Formula & Symmetry & System & Method & Donor level (1+/0) above E_v [eV] & Donor level (1+/0) below E_c [eV] \\
\hline
Ca₂BiF & No. 14 & vacant F site (VF) & r²SCAN+rVV10 with HSE06 band edges & 0.51 & 1.05 \\